bilayer with PtSe2 on top of ZnPS3 | r2SCAN+rVV10 | binding energy 14.30 meV/Å² | spacing 3.477 Å | interface dipole 0.125 eV
KNaTlCl3 in No. 11 | r2SCAN+rVV10 | energy above hull 98 meV/atom | cohesive energy 3.18 eV/atom | density 3.26 g/cm³ | formation energy with spin-orbit coupling -1.758 eV/atom